DFT results

cubic KRb2P (space group Fm-3m, no. 225) by GGA-PBEsol -> unit-cell volume 542.6 Å³, number of formula units Z 4
cubic TiMo (space group Pm-3m, no. 221) by GGA-PBE -> cell volume V 31.69 Å³, number of atoms in the cell 2
Mg2B (space group P-3m1) by PET-MAD-S 1.6 (machine-learned potential) -> volume of the unit cell 94.63 Å³, number of formula units Z 2, volume per atom 15.77 Å³
monoclinic Bi2Sb2SeSTe4 (space group P2/m, no. 10) by LDA -> unit cell volume 295.0 Å³, number of formula units Z 1
monoclinic Si2O3(SO4) (space group Cm, no. 8) by r2SCAN0 -> unit-cell volume 288.6 Å³, number of atoms in the cell 20, volume per atom 14.43 Å³
tetragonal Mg2Zn3S5 (space group I-4m2, no. 119) by r2SCAN+D3(BJ) -> unit cell volume 409.4 Å³, number of formula units Z 2, volume per atom 20.47 Å³
hexagonal AgNbS2 (space group P-6m2, no. 187) by r2SCAN+rVV10 -> cell volume V (4 atoms) 75.40 Å³
monoclinic MnAu3Mg (space group P2_1/m, no. 11) by GGA-PBEsol -> volume of the conventional unit cell 164.1 Å³, number of atoms in the cell 10, volume per atom 16.41 Å³
In2Ga2P3As (space group Pm) by r²SCAN -> cell volume V 188.7 Å³, number of atoms in the cell 8, volume per atom 23.58 Å³
triclinic LiBeBO3 (space group P-1, no. 2) by r2SCAN+rVV10 -> unit cell volume 100.1 Å³, number of atoms in the cell 12, volume per atom 8.340 Å³
tetragonal ZrRuSi2 (space group P4/mmm, no. 123) by PET-OMat-S (machine-learned potential) -> unit cell volume 60.99 Å³, number of atoms in the cell 4, volume per atom 15.25 Å³
monoclinic BaSrTiTe2Se2 (space group P2_1, no. 4) by optB88-vdW -> unit cell volume (14 atoms) 479.6 Å³
cubic Fe4Co8Si3Ge (space group Pm-3m, no. 221) by PET-OMat-S (machine-learned potential) -> volume of the conventional unit cell 180.3 Å³, number of formula units Z 1
orthorhombic Y2PtAl (space group Amm2, no. 38) by GGA-PBEsol -> unit cell volume (Z = 2) 181.0 Å³, volume per atom 22.63 Å³
monoclinic BaMoS3 (space group P2_1/m, no. 11) by r²SCAN -> conventional cell volume 1079 Å³, number of atoms in the cell 40, volume per atom 26.98 Å³
rhombohedral RbSc4As3Te2 (space group R-3m, no. 166) by r²SCAN -> unit cell volume (hexagonal axes) 755.4 Å³, number of atoms in the cell 30
triclinic Mg2Zn3S2O3 (space group P1, no. 1) by HSE -> cell volume V 149.0 Å³, number of formula units Z 1
monoclinic UNp2TaN4 (space group P2/m, no. 10) by r²SCAN -> volume of the conventional unit cell (8 atoms) 107.8 Å³
orthorhombic Pb3C2Ge (space group Imm2, no. 44) by HSEsol+SOC -> unit-cell volume 256.1 Å³, number of formula units Z 2, volume per atom 21.34 Å³
rhombohedral Li3Ge (space group R-3m, no. 166) by GGA-PBE -> unit cell volume (hexagonal axes, 48 atoms) 726.2 Å³
tetragonal CuAlSn (space group I4mm, no. 107) by PET-OMat-S (machine-learned potential) -> volume of the unit cell (6 atoms) 110.7 Å³
tetragonal TiNb3Al8 (space group P4/mmm, no. 123) by r²SCAN -> cell volume V (24 atoms) 383.8 Å³, volume per atom 15.99 Å³
monoclinic Au2GeS3 (space group Cc, no. 9) by LDA -> unit-cell volume 496.5 Å³, number of formula units Z 4, volume per atom 20.69 Å³
orthorhombic Sc4AlN5 (space group Cmc2_1, no. 36) by r²SCAN -> unit cell volume 1798 Å³, number of formula units Z 16, volume per atom 11.24 Å³
monoclinic BiSb3Se4Cl4 (space group Cm, no. 8) by rVV10 -> unit cell volume (24 atoms) 705.1 Å³
orthorhombic PbCu2O3 (space group Cmmm, no. 65) by HSE -> unit cell volume (12 atoms) 165.0 Å³
Re2MoS5Se (space group Cm) by r2SCAN+D3(BJ) -> unit cell volume (Z = 2) 329.6 Å³
orthorhombic TmMnGe (space group Pnma, no. 62) by r²SCAN -> unit cell volume (12 atoms) 229.7 Å³
Ga2S3 (space group Pbcn) by r²SCAN -> unit cell volume 354.6 Å³, number of formula units Z 4, volume per atom 17.73 Å³
hexagonal Th7Rh3 (space group P6_3mc, no. 186) by r²SCAN -> cell volume V 545.6 Å³, number of atoms in the cell 20
tetragonal Mg5Au4Al (space group P4/mmm, no. 123) by r²SCAN -> unit cell volume (10 atoms) 177.5 Å³
orthorhombic TaNb3N4 (space group Fmm2, no. 42) by MACE-MPA-0 (machine-learned potential) -> unit cell volume 349.4 Å³, number of formula units Z 4, volume per atom 10.92 Å³